Simulation summary

defect chalcopyrite MnGa2S4
functional: PET-OMat-S (machine-learned potential)
unit-cell volume (Z = 2): 312.0 Å³

ZrTi2Si (space group Cmcm)
functional: r2SCAN meta-GGA
cell volume: 284.0 Å³
number of formula units Z: 4
volume per atom: 17.75 Å³

ThI2Cl2 (space group C2/m, No. 12)
functional: r2SCAN+rVV10
unit-cell volume (Z = 4): 756.4 Å³
volume per atom: 37.82 Å³

Nb9Ir (space group C2/m, No. 12)
functional: DFT (PBEsol)
unit-cell volume (Z = 2): 340.0 Å³

LaNi4Si4 (space group Cmcm, No. 63)
functional: r2SCAN meta-GGA
unit cell volume: 512.6 Å³
number of atoms in the cell: 36

Sr2Pd (space group I4/mmm)
functional: MACE-MPA-0 (machine-learned potential)
conventional cell volume (Z = 2): 212.7 Å³

YPd5Ge (space group P4/mmm)
functional: r2SCAN meta-GGA
unit cell volume (Z = 1): 117.5 Å³
volume per atom: 16.78 Å³

Rb2PdO2 (space group Immm, No. 71)
functional: DFT (PBEsol)
volume of the conventional unit cell (Z = 2): 174.8 Å³

Lu2TeSeH2 (space group P-6m2, No. 187)
functional: DFT (PBEsol)
volume of the conventional unit cell: 97.20 Å³
number of formula units Z: 1

KGaPbS4 (space group I-4, No. 82)
functional: PBEsol+D3(BJ)
unit-cell volume: 376.3 Å³
number of formula units Z: 2

Y2Cu2In (space group P4/mbm, No. 127)
functional: r2SCAN meta-GGA
unit cell volume: 210.7 Å³
number of formula units Z: 2

scheelite CaWO4
functional: PET-OMat-S (machine-learned potential)
conventional cell volume (Z = 4): 325.6 Å³

WMo2S2Se4 (space group Cm, No. 8)
functional: r2SCAN+D3(BJ)
unit cell volume (Z = 2): 353.8 Å³

HoPd2Ge2 (space group I4/mmm, No. 139)
functional: DFT (PBE)
unit-cell volume: 184.6 Å³
number of atoms in the cell: 10

V3Ag2 (space group Fmmm, No. 69)
functional: DFT (PBEsol)
remark: doubtful: it relaxed to a cell whose proportions differ from the given one's by over 8%
cell volume: 289.6 Å³
number of formula units Z: 4

CdMg2O3 (space group P3m1, No. 156)
functional: r2SCAN meta-GGA
volume of the conventional unit cell: 79.42 Å³
number of formula units Z: 1
volume per atom: 13.24 Å³